DFT results

Within PBEsol, FeZr₂₃N₁₂ (space group Pmm2, no. 25) is found to have a formation energy of -1.30 eV/atom.
Within r²SCAN, Ca₇Pt₂Ag₂ (space group Imm2, no. 44) is found to have a colour CIELAB (L*) of 84, a colour CIELAB (a*) of 0.00, a colour CIELAB (b*) of 19 and a colour CIELAB (C*) of 19.
La₂Mg₄NiRu (space group Amm2, no. 38) was studied in r²SCAN, where its volume equals 22.7 Å³/atom.
Within r²SCAN, SrCu₂Sb₂ (space group C2/m, no. 12) is found to have an interband ε2 (3 eV) of 13 and an interband ε2 (5 eV) of 7.7.